Computed values

Crystal	Space group	Theory	Remark	Total magnetic moment [μB per formula unit]
HfCrCuSe4	Imma	r²SCAN	-	0.00
La6BiSe4	Cmcm	r²SCAN+rVV10	-	0.00
PbSr2Se3	P4/mmm	r²SCAN+rVV10	-	0.00
NaPd2Al	P4/mmm	r²SCAN	-	0.00
CrTi3Ag3O8	R-3m	r²SCAN	another spin order may be lower	3.0
NdP3O9·3H2O	P-6	r²SCAN	4f moments left out	0.00
AlCoNb	Cmcm	GGA-PBEsol	-	0.00
AuRhHf2	P4/nmm	r²SCAN	-	0.00
Be2PH	Cmcm	r²SCAN	-	0.00
CsAuHg	P63/mmc	GGA-PBE	-	0.00
BeKAs	P4/nmm	HSE	-	0.00
IrRu2LaB2	Cmmm	r²SCAN	-	0.00
SnKP	P63mc	r²SCAN+rVV10	-	0.00
defect chalcopyrite Al2HgSe4	-	vdW-DF-cx	-	0.00
Zn4B6O12S	I-43m	r²SCAN+rVV10	-	0.00
Sn2Y2BaSe	Pmmn	r²SCAN+rVV10	-	0.00
Ba3CaCu5Ag	P21/m	r²SCAN	-	0.00
Co3RhO	Pm-3m	LDA	another spin order may be lower	5.58
Mo2WBr12	P-31m	r²SCAN+U+rVV10	-	0.00
TiNbB2	Amm2	r²SCAN+rVV10	-	0.00
Au2KRbTe2	Pmma	r²SCAN+rVV10	-	0.00
Cr2MnO6	P42/mnm	r²SCAN	-	7.00
TlPd2K	P63/mmc	r²SCAN	-	0.00
CoCr2Se4	C2/m	r²SCAN+rVV10	other calculations of this phase find no net moment	7.15
ReCuBa2O6	R3m	r²SCAN	-	0.00
La2C2S	C2/m	r²SCAN	-	0.00
UAc3Ce2N6	C2/m	r²SCAN	-	0.00
Bi2PbK	P4/mmm	r²SCAN+rVV10	-	0.00
BAs3N	P312	r²SCAN	-	0.00
Co2Al3	R-3m	r²SCAN+rVV10	another spin order may be lower	1.91
InNiCoSb	Pmma	r²SCAN	another spin order may be lower	1.00
Pt2NiF8	C2/m	r²SCAN+U	-	0.00